First-principles data

With GGA-PBEsol, we obtain for the Ta-Mn-Ir compound Ta₃MnIr₄ in No. 65 a unit cell volume (16 atoms) of 239.4 Å³ and a volume per atom of 14.96 Å³.

With r²SCAN, we obtain for the Mo-Cr compound Mo₅Cr₃ in No. 123 a volume of the unit cell (8 atoms) of 113.0 Å³.

Calculations on the Ni-Cu-Zn compound NiCu₆Zn in No. 123 with SevenNet-0 (machine-learned potential) yield a cell volume V (Z = 1) of 95.41 Å³ and a volume per atom of 11.93 Å³.

With GGA-PBEsol, we obtain for Nb₄Si₄BiSb₃ in No. 107 a unit-cell volume (Z = 2) of 436.3 Å³.

With r²SCAN, we obtain for Sr₂MnO₂Cl₂ in No. 139 a unit cell volume (Z = 2) of 259.6 Å³.

With HSE, we obtain for LiAsO₂ in No. 129 a cell volume V of 91.76 Å³ and a number of formula units Z of 2.

Calculations on rutile TiO₂ in No. 136 with GFN1-xTB (tight binding) yield a unit cell volume of 55.58 Å³, a number of formula units Z of 2 and a volume per atom of 9.264 Å³.

With r²SCAN, we obtain for Ga4Sc2AlInO12 in P1 a cell volume of 228.3 Å³, a number of atoms in the cell of 20 and a volume per atom of 11.42 Å³.

With MACE-MPA-0 (machine-learned potential), we obtain for paraelectric LiNbO3 in R-3c a unit-cell volume (hexagonal axes) of 334.9 Å³ and a number of formula units Z of 6.

With GGA-PBEsol, we obtain for Hf4CN2 in I-4m2 a unit cell volume (Z = 2) of 185.5 Å³.

With GGA-PBEsol, we obtain for SnHf₂SiO₈ in No. 65 a unit cell volume of 268.4 Å³ and a number of formula units Z of 2.

With r²SCAN+D4, we obtain for La2GeI2 in R-3m a volume of the conventional unit cell (hexagonal axes) of 572.0 Å³, a number of atoms in the cell of 15 and a volume per atom of 38.13 Å³.

With r²SCAN+rVV10, we obtain for IrN₄F₂ in No. 88 a volume of the conventional unit cell (112 atoms) of 1674 Å³ and a volume per atom of 14.95 Å³.

Calculations on the Al-Cd compound Al₂Cd in No. 139 with PET-OMAD-S (machine-learned potential) yield a cell volume (6 atoms) of 108.8 Å³.

With MACE-MPA-0+D3(BJ) (machine-learned potential), we obtain for CsCaBr₂Cl in No. 65 a unit-cell volume of 695.0 Å³ and a number of atoms in the cell of 20.

Calculations on CsCl-type CaPd in No. 221 with WC yield a unit cell volume of 41.86 Å³, a number of formula units Z of 1 and a volume per atom of 20.93 Å³.

With GGA-PBEsol, we obtain for the calcium tantalum oxide CaTa₂O₆ in No. 12 a volume of the unit cell (18 atoms) of 246.9 Å³.

With mBEEF, we obtain for the Ta-Ni compound TaNi₂ in No. 227 a unit cell volume (Z = 8) of 295.9 Å³ and a volume per atom of 12.33 Å³.

With r²SCAN+rVV10, we obtain for the potassium scandium telluride K₂Sc₃Te₆ in No. 12 a cell volume (Z = 2) of 743.2 Å³.

With r²SCAN+U, we obtain for FrCe(SO₄)₂ in No. 147 a unit cell volume of 232.4 Å³ and a number of formula units Z of 1.

Calculations on RbHSe in P-1 with HSE yield a unit-cell volume (Z = 2) of 180.9 Å³ and a volume per atom of 30.14 Å³.

With SevenNet-l3i5+D3(BJ) (machine-learned potential), we obtain for Cd3Mg2Se4Te in Imm2 a cell volume of 572.6 Å³ and a number of formula units Z of 2.

Calculations on CdSc2O4 in Cmcm with r²SCAN yield a volume of the conventional unit cell (Z = 4) of 328.4 Å³.

With r²SCAN, we obtain for NbO(PO4) in P212121 a volume of the conventional unit cell of 401.2 Å³ and a number of atoms in the cell of 28.